First-principles data

Formula	Space group	System	Method	Remark	Result
Al5Au3Yb2	#36	-	r2SCAN	-	enthalpy of formation -0.66 eV/atom
PtMgO3	#148	element: O	harmonic phonons in HSE06 (as a correction to r2SCAN's)	-	one-dimensional root-mean-square displacement of oxygen at 0 K (HSE06) 0.0498 Å; one-dimensional root-mean-square displacement of oxygen at 298 K (HSE06) 0.069 Å
AlV5	#65	-	PBEsol+DMFT	-	theoretical band-gap energy 0.00 eV
TiMo3	P4/mmm	-	revTPSS	-	DOS near EF (about ±0.2 eV) 0.796 states/eV per atom; average Fermi velocity 5.506 10⁵ m/s
BaAg2SnSeS3	P1	S vacancy, site 1a at 0.56 0.65 0.48, in the growth that favours it most	r2SCAN+rVV10 with HSE06 band edges	further charges may be stable	defect formation energy E^f for a mid-gap Fermi level 1.00 eV
Pd10YBa	#47	-	r2SCAN	-	spectral width of the hyperbolic regime 0.00 eV; mean interband ε″ (800–2500 nm) 38
HfSi2GeS8	#35	-	MACE-MPA-0 (machine-learned potential)	-	lowest zone-center optical phonon frequency (negative if imaginary) -166.9 1/cm
titanium disilicide	#153	Ni at the Si position, 1-in-18 replacement	HSE06	-	substitutional energy 1.71 eV